Crystal  Symmetry  System  Functional  Remark  Result
BaNiIrO$_6$  No. 149  -  r²SCAN+U and HSE06  -  highest polar longitudinal frequency 681 cm-1
HoOs$_2$Si$_2$  No. 139  -  DFT-r2SCAN  -  shear modulus 91.0 GPa; Young's modulus 234 GPa; Poisson ratio 0.29; density 12.1 g/cm³; hydrostatic bulk modulus 182 GPa; universal anisotropy index 0.15
TlMoHCl$_6$  No. 1  -  r²SCAN+U+rVV10  -  mean Bader basin volume (Tl) 32.4 Å³; mean Bader basin volume (Mo) 12.4 Å³; mean Bader basin volume (H) 2.5 Å³; mean Bader basin volume (Cl) 29.0 Å³
Sb$_4$STe$_5$  No. 12  2D sheet, 2 layers thick  PET-MAD-S 1.6+D3(BJ) (machine-learned potential)  -  cleavage energy 0.33 J/m2
Na$_3$AmSb$_2$  No. 164  -  r²SCAN+rVV10  -  field gradient Vzz (Sb) 8.34 ×10²¹ V/m²; field gradient's asymmetry (Sb) 0.00; quadrupole coupling size (Sb) 109 MHz; highest NQR line (Sb) 32.8 MHz
MnNi$_2$Pt$_9$  No. 123  -  DFT-r2SCAN  -  energy above hull 13 meV/atom; cohesive energy 5.53 eV/atom; density 18.39 g/cm³; formation energy with spin-orbit coupling -0.214 eV/atom
Mg$_5$In$_2$Sn$_2$  No. 12  -  DFT-r2SCAN  -  resistivity times mean free path along worst axis 19.5 ×10⁻¹⁶ Ω m²
WHf$_2$Si$_2$C$_5$  No. 160  -  DFT (LDA)  -  density of states within about 0.2 eV of the Fermi level 0.263 states/eV per atom
CsFeAlH$_6$  No. 149  -  DFT-r2SCAN  -  mean Bader charge (Cs) 0.81 e; mean Bader charge (Fe) 0.43 e; mean Bader charge (Al) 2.36 e; mean Bader charge (H) -0.60 e
CaAu$_5$/ZnSe(001) interface  -  -  r²SCAN with HSE06 band edges  this method failed its lab check  electron barrier 0.40 eV; hole barrier 1.89 eV
AgLiHgSiS$_4$  No. 82  using the AgLiHgSiSe$_4$ cell parameters  SevenNet-l3i5 (machine-learned potential)  -  lowest optical phonon at the zone centre (negative if imaginary) 34.32 cm⁻¹
LuNbN$_2$  No. 194  -  DFT-r2SCAN  -  formation energy -1.74 eV/atom